Computed values

At the r2SCAN meta-GGA level, TiAg₅ (P4/mmm) (fixed HfAg₅ cell) shows a lowest zone-center optical phonon frequency (negative if imaginary) of 55.81 cm^-1. At the r2SCAN meta-GGA level, NaRuO3 (R-3c) (remark: not the ground state) shows an atomic volume of 10.8 Å3/atom. At the r2SCAN+rVV10 level, SrPbSnBr₆ (P4₂nm) shows a Vzz at the Sn nucleus of -1.83 ×10²¹ V/m² and a quadrupole asymmetry parameter for tin of 0.38. According to r2SCAN meta-GGA, Li₂AgAsSeS₃ (Cm) (+1.2% (100) biaxial strain) has an atomic volume of 21.8 Å3/atom. At the r2SCAN meta-GGA level, Hf₂Ni₆Ge (P3̄m1) shows a Vzz at the Hf nucleus of -0.36 ×10²¹ V/m², a quadrupole asymmetry parameter for hafnium of 0.00, a size of the Hf NMR quadrupolar coupling CQ of 29.0 MHz, a frequency of the uppermost Hf NQR line of 6.21 MHz, a Vzz at the Ni nucleus of -2.66 ×10²¹ V/m² and a quadrupole asymmetry parameter for nickel of 0.37. According to HSE06 + spin-orbit coupling, holes in KLiPO3F·H2O (P21/c) (remark: The holes are so heavy that they may hop rather than move in bands, which the calculation assumes) has a Seebeck coefficient at 900 K and a carrier concentration of 1e+18 cm⁻³ of 819 μV/K, a Seebeck coefficient at 900 K and a carrier concentration of 1e+19 cm⁻³ of 621 μV/K, a Seebeck coefficient at 900 K and a carrier concentration of 1e+20 cm⁻³ of 422 μV/K and a Seebeck coefficient at 900 K and a carrier concentration of 1e+21 cm⁻³ of 221 μV/K. At the r2SCAN meta-GGA level, Sc₃MoRu₂ (P4/mmm) shows a formation enthalpy of -0.27 eV atom⁻¹. According to phonons alone in r2SCAN, at 300 K, AlB2 (P6/mmm) has an electronic mean free path ℓ at T = 300 K from r²SCAN, with any spin–orbit coupling correction included of 27.3 nm and a phonon-limited electrical resistivity at 300 K (r2SCAN, including any spin-orbit correction) of 3.96 uOhm cm. At the r2SCAN+rVV10 and r2SCAN level, Ba3P4 (Fdd2) (remark: signs depend on the cell's orientation) shows a piezo coefficient d15 of -1.7 pC/N, a piezo coefficient d24 of 0.0 pC/N, a piezo coefficient d31 of 1.9 pC/N, a piezo coefficient d32 of -0.6 pC/N and a piezo coefficient d33 of 1.8 pC/N. At the r2SCAN meta-GGA level, Cs2TeCl4I2 (I4/mmm) (at 4.5 GPa) shows a computed energy band gap of 1.52 eV. At the r2SCAN shifted to the HSE06 gap level, Zn2In2O5 (P63/mmc) shows an ordinary index no at 589 nm (E ⊥ c) of 2.10 and an index of refraction along c at a wavelength of 589 nm of 2.06. In experiments on Zn2In2O5 (phase not stated), the refractive index is 2.4 (film, approximate value). According to r2SCAN+D3(BJ), the Ca₂SnS₄(100) surface (Pbam) (thickness t = 14.1 Å) has a surface energy γ of 1.08 J/m². According to r2SCAN + spin-orbit coupling, Ni6ZnAl (P4/mmm) has a magneto-crystalline anisotropy energy density K_MCA of 0.028 MJ/m³, an E_MAE of 0.0026 meV per magnetic atom and a net spin magnetization of 0.31 T. According to r2SCAN meta-GGA, the (100) surface of W3B2 (P4/mbm) (ending in W over B) has a surface energy γ of 3.29 J/m². According to r2SCAN meta-GGA, Zr₂RhPt₉ (P4/mmm) has an absolute local spin moment on Rh including SOC of 1.00 μ_B. According to Hartree-Fock, Ga₂Al₅As₂Sb₅ (R3m) has a lowest zone-center optical phonon frequency (negative if imaginary) of 36.80 cm^-1. According to r2SCAN+rVV10, Sn₄PTe₂Se (P2/m) has a mean Bader atomic volume of tin of 23.5 Å3, a mean Bader atomic volume of phosphorus of 26.2 Å3, a mean Bader atomic volume of tellurium of 35.2 Å3 and a mean Bader atomic volume of selenium of 28.6 Å3. At the r2SCAN meta-GGA level, IrPd₂In₄ (I4/mmm) shows a Vzz at the Pd nucleus of -2.62 ×10²¹ V/m², a quadrupole asymmetry parameter for palladium of 0.88, a size of the Pd NMR quadrupolar coupling CQ of 41.8 MHz, a frequency of the uppermost Pd NQR line of 11.3 MHz, a Vzz at the In nucleus of 16.0 ×10²¹ V/m² and a quadrupole asymmetry parameter for indium of 0.61. According to r2SCAN's bands fitted to HSE06's (with spin-orbit coupling), GaAlTe₂ (R3m) (temperature: 600, bands: hse06, carriers: holes, doping: 19) has a HSE06+SOC band gap of the bands used of 1.26 eV. According to r2SCAN meta-GGA, Mg₂Zr (Cmcm) has an imaginary part of the dielectric constant due to interband transitions at 3 eV of 13 and an imaginary part of the dielectric constant due to interband transitions at 5 eV of 4.1. At the r2SCAN meta-GGA level, Ag₅TeSe₄ (P1̄) shows a 4d orbital population per Ag atom (occupied states) of 9.8, a silver 4d band centre (filled states only, Fermi level at zero) of -4.17 eV, a 5s orbital population per Te atom (occupied states) of 2.0, a tellurium 5s band centre (filled states only, Fermi level at zero) of -11.47 eV, a 5p orbital population per Te atom (occupied states) of 3.5 and a tellurium 5p band centre (filled states only, Fermi level at zero) of -4.01 eV. At the HSE06 hybrid DFT level, the (001) surface of Ti2Ni3 (Cmcm) (8.5 Å film) shows a workfunction of 4.23 eV. According to r2SCAN meta-GGA, LaScS₃ (Pnma) has a highest phonon frequency ω_max of 388 cm^-1, a frequency of the highest longitudinal optical (LO) mode at the Γ point of 388 cm^-1, a mean vibrational frequency of 196 cm^-1, a θD (from mean phonon frequency) of 377 K, a width of the largest phonon bandgap of 15 cm^-1 and a zero-point vibrational energy of 36.5 meV/atom. According to r2SCAN+rVV10 with HSE06 band edges, F-43m GaN(110) on F-43m YPtSb(110) has a valence-band offset (GaN minus YPtSb) of -2.60 eV and a conduction-band offset (GaN minus YPtSb) of -0.24 eV.